Simulation summary

Cs5Sb2Br12 [#12] was studied in r²SCAN+rVV10, where its ⟨q_Bader⟩(Cs) equals 0.86 e, its ⟨q_Bader⟩(Sb) equals 1.47 e and its ⟨q_Bader⟩(Br) equals -0.60 e.
Within r²SCAN+rVV10, Bi2CdCaBa [#36] is found to have a ⟨q_Bader⟩(Ba) of 1.29 e, a ⟨q_Bader⟩(Ca) of 1.38 e, a ⟨q_Bader⟩(Cd) of 0.04 e and a ⟨q_Bader⟩(Bi) of -1.36 e.
Within r²SCAN, Ga3Mo2Hf3 [#193] is found to have a ⟨q_Bader⟩(Hf) of 1.20 e, a ⟨q_Bader⟩(Mo) of -0.01 e and a ⟨q_Bader⟩(Ga) of -1.19 e.
Ga2Mo3O12 (gallium molybdate) [#60] was studied in r²SCAN, where its ⟨q_Bader⟩(Ga) equals 2.13 e, its ⟨q_Bader⟩(Mo) equals 2.79 e and its ⟨q_Bader⟩(O) equals -1.05 e.
Within r²SCAN, Cu5Pt4Ni2 [#10] is found to have a ⟨q_Bader⟩(Ni) of 0.31 e, a ⟨q_Bader⟩(Pt) of -0.51 e and a ⟨q_Bader⟩(Cu) of 0.28 e.
Within r²SCAN+rVV10, SnPbTe2 [#123] is found to have a ⟨q_Bader⟩(Pb) of 0.75 e, a ⟨q_Bader⟩(Sn) of 0.70 e and a ⟨q_Bader⟩(Te) of -0.72 e.
IrCe3I3 [#214] was studied in r²SCAN+rVV10, where its ⟨q_Bader⟩(Ce) equals 1.46 e, its ⟨q_Bader⟩(Ir) equals -2.23 e and its ⟨q_Bader⟩(I) equals -0.72 e.
LiTa3B8 [P6/mmm] was studied in r²SCAN, where its ⟨q_Bader⟩(Li) equals 0.88 e, its ⟨q_Bader⟩(Ta) equals 1.56 e and its ⟨q_Bader⟩(B) equals -0.70 e.
Within r²SCAN, Ba5Pt2AlO11 [Pnma] is found to have a ⟨q_Bader⟩(Ba) of 1.59 e, a ⟨q_Bader⟩(Pt) of 1.60 e, a ⟨q_Bader⟩(Al) of 2.54 e and a ⟨q_Bader⟩(O) of -1.25 e.
GaNi8Sc3 [#160] was studied in r²SCAN, where its ⟨q_Bader⟩(Sc) equals 1.53 e, its ⟨q_Bader⟩(Ni) equals -0.58 e and its ⟨q_Bader⟩(Ga) equals 0.05 e.
Within r²SCAN, TiRh2 [Cmmm] is found to have a ⟨q_Bader⟩(Ti) of 1.50 e and a ⟨q_Bader⟩(Rh) of -0.75 e.
Nb3Br7Cl [P3m1] was studied in r²SCAN+rVV10, where its ⟨q_Bader⟩(Nb) equals 1.47 e, its ⟨q_Bader⟩(Br) equals -0.54 e and its ⟨q_Bader⟩(Cl) equals -0.61 e.
Ta3V7Si6 [P-62m] was studied in r²SCAN, where its ⟨q_Bader⟩(Ta) equals 0.75 e, its ⟨q_Bader⟩(V) equals 0.84 e and its ⟨q_Bader⟩(Si) equals -1.36 e.
PdTl2Na2O6 [#12] was studied in r²SCAN, where its ⟨q_Bader⟩(Na) equals 0.88 e, its ⟨q_Bader⟩(Tl) equals 1.51 e, its ⟨q_Bader⟩(Pd) equals 1.48 e and its ⟨q_Bader⟩(O) equals -1.04 e.
Within r²SCAN+rVV10, C4H10O [#1] is found to have a ⟨q_Bader⟩(C) of 0.14 e, a ⟨q_Bader⟩(H) of 0.07 e and a ⟨q_Bader⟩(O) of -1.20 e.
Within r²SCAN, HfGa2Al [I-4m2] is found to have a ⟨q_Bader⟩(Hf) of 1.17 e, a ⟨q_Bader⟩(Ga) of -0.82 e and a ⟨q_Bader⟩(Al) of 0.46 e.